{"compound": "LiVTe2", "space_group": "C2/m, No. 12", "method": "DFT (r2SCAN)", "density [g/cm³]": 5.54, "energy above competing phases [meV/atom]": 22, "cohesive energy [eV/atom]": 3.48, "states at Fermi level [per eV per atom]": 0.31}